Crystal & Symmetry & Theory & Result \\
\hline
GdCrVO6 & Cc & r2SCAN+U & electrons per atom (filled shells, V 3d) 2.8; band centre from the valence band top (filled shells, V 3d) -4.38 eV; electrons per atom (filled shells, O 2p) 4.8; band centre from the valence band top (filled shells, O 2p) -3.18 eV \\
Ra2LuTaO6 & Fm-3m & r2SCAN & electrons per atom (filled shells, Lu 5d) 1.3; band centre from the valence band top (filled shells, Lu 5d) -2.53 eV; electrons per atom (filled shells, Lu 4f) 14; band centre from the valence band top (filled shells, Lu 4f) -1.62 eV; electrons per atom (filled shells, Ta 5d) 2.4; band centre from the valence band top (filled shells, Ta 5d) -3.15 eV \\
V5As4 & I4/m & r2SCAN & electrons per atom (filled shells, V 3d) 4.0; band centre from the Fermi level (filled shells, V 3d) -1.85 eV; electrons per atom (filled shells, As 4s) 1.6; band centre from the Fermi level (filled shells, As 4s) -11.45 eV; electrons per atom (filled shells, As 4p) 3.6; band centre from the Fermi level (filled shells, As 4p) -3.65 eV \\
SrCd(OH)2Cl2 & P3m1 & r2SCAN+rVV10 & electrons per atom (filled shells, Cl 3p) 5.7; band centre from the valence band top (filled shells, Cl 3p) -1.27 eV \\
Ni3AuAs8 & R-3 & r2SCAN & electrons per atom (filled shells, Ni 3d) 8.7; band centre from the Fermi level (filled shells, Ni 3d) -2.84 eV; electrons per atom (filled shells, Au 5d) 9.3; band centre from the Fermi level (filled shells, Au 5d) -5.89 eV; electrons per atom (filled shells, As 4s) 1.8; band centre from the Fermi level (filled shells, As 4s) -11.24 eV \\
Rb3CeNd2Se6 & C2/m & r2SCAN+rVV10 & electrons per atom (filled shells, Se 4p) 4.9; band centre from the valence band top (filled shells, Se 4p) -2.65 eV \\
CsTl2ScF6 & P21/c & r2SCAN & electrons per atom (filled shells, Cs 5p) 5.9; band centre from the valence band top (filled shells, Cs 5p) -5.97 eV; electrons per atom (filled shells, Tl 6s) 1.9; band centre from the valence band top (filled shells, Tl 6s) -1.97 eV; electrons per atom (filled shells, Tl 6p) 0.4; band centre from the valence band top (filled shells, Tl 6p) -2.82 eV \\
MgPd14Sn & P4/mmm & r2SCAN & electrons per atom (filled shells, Pd 4d) 9.3; band centre from the Fermi level (filled shells, Pd 4d) -2.52 eV; electrons per atom (filled shells, Sn 5s) 1.3; band centre from the Fermi level (filled shells, Sn 5s) -8.29 eV; electrons per atom (filled shells, Sn 5p) 2.5; band centre from the Fermi level (filled shells, Sn 5p) -4.30 eV \\